Simulation summary

r²SCAN+rVV10 predicts that non-crystalline boron-nitrogen-hydrogen (38 at.% B, 38 at.% N and 24 at.% H, density 3.210 g/cm³) (remark: a learned potential made the glass; the glass is under strong stress; this method failed its lab check; its conductivities tend to be low) has a thermal conductivity at 600 K from Allen-Feldman theory of 3.49 W/m-K.
r²SCAN+rVV10 predicts that non-crystalline Hf0.58Zr0.23La0.19O1.91 (remark: a learned potential made the glass; this method failed its lab check; its conductivities tend to be low) has a thermal conductivity at 600 K from Allen-Feldman theory of 0.921 W/m-K.